DFT results

crystal & space group & functional & unit cell volume [Å³] & number of formula units Z & volume per atom [Å³] \\
\hline
Tl3Mg & P63/mmc & PBEsol & 209.7 & 2 & 26.21 \\